First-principles data

Ba3Sn4Ge2 in #12, 119Sn Mössbauer spectrum by r²SCAN -> average isomer shift relative to CaSnO3 or SnO2 2.14 mm/s
Pt12Sn3Bi in #123, 119Sn Mössbauer spectrum by r²SCAN -> average isomer shift relative to CaSnO3 or SnO2 1.37 mm/s